- Ca-Lu-Ni compound CaLuNi (space group Pmmn, no. 59): r2SCAN meta-GGA density ρ 5.80 g/cm^3, decomposition energy (negative if stable) 30 meV atom⁻¹, atomization energy per atom 3.96 eV per atom, D(EF) 0.71 per eV per atom
- CaLa3Ni4O12 (space group P-42m): r2SCAN meta-GGA density ρ 6.70 g/cm^3, decomposition energy (negative if stable) 19 meV atom⁻¹, atomization energy per atom 5.66 eV per atom, D(EF) 0.09 per eV per atom
- ordered K0.5Li1.5ZrBr6 (space group C2, no. 5): r2SCAN meta-GGA density ρ 3.50 g/cm^3, decomposition energy (negative if stable) 31 meV atom⁻¹, atomization energy per atom 3.52 eV per atom
- Hf10B3Te6 (space group R-3m, no. 166): r2SCAN+rVV10 density ρ 10.70 g/cm^3, atomization energy per atom 6.04 eV per atom, D(EF) 0.499 per eV per atom